DFT results

At the r2SCAN+rVV10 level, Y6Pt2Te3Se (space group C2/m) shows a C46 of 12.3 GPa.
At the r2SCAN level, Ir6RuMn (space group P-6m2) shows a C11 of 574 GPa, a C12 of 199 GPa, a C13 of 197 GPa, a C33 of 606 GPa and a C44 of 119 GPa.
According to r2SCAN, SnGa3Zn4La2 (space group P-4m2) has a C11 of 120 GPa, a C12 of 40.0 GPa, a C13 of 61.8 GPa, a C33 of 115 GPa and a C66 of 46.1 GPa.
According to r2SCAN, Zr3NiPd3As4 (space group Pm) has a C46 of 0.5 GPa.
At the r2SCAN level, AlAuAgSc (space group F-43m) shows a C11 of 137 GPa, a C12 of 109 GPa and a C44 of 53.0 GPa.
At the r2SCAN level, Rh2Ca3Sr4 (space group C2/m) shows a C11 of 31.5 GPa, a C12 of 16.8 GPa, a C13 of 14.5 GPa, a C22 of 43.3 GPa, a C23 of 16.3 GPa and a C33 of 29.5 GPa.
At the r2SCAN+rVV10 level, AuAgTe2Se2 (space group P2/c) shows a C46 of -7.4 GPa.
At the r2SCAN+U level, V2P3O12 (space group P21/c) shows a C44 of 48.4 GPa, a C55 of 57.2 GPa, a C66 of 66.7 GPa, a C15 of 1.8 GPa, a C25 of 3.9 GPa and a C35 of 12.0 GPa.
At the r2SCAN level, Ir2V3Ti3 (space group R32) shows a C11 of 305 GPa, a C12 of 131 GPa, a C13 of 144 GPa, a C33 of 309 GPa, a C44 of 88.3 GPa and a C14 of 9.1 GPa.
At the r2SCAN level, Au6Ag (space group R-3) (remark: elastically unstable) shows a C11 of 191 GPa, a C12 of 121 GPa, a C13 of 100 GPa, a C33 of 230 GPa, a C44 of 13.4 GPa and a C14 of 14.7 GPa.
According to r2SCAN, Y6As2PSe3 (space group C2/m) has a C46 of -9.3 GPa.
According to r2SCAN+rVV10, SrSe2F10 (space group C2/c) has a C11 of 39.0 GPa, a C12 of 22.8 GPa, a C13 of 17.6 GPa, a C22 of 84.5 GPa, a C23 of 28.8 GPa and a C33 of 46.6 GPa.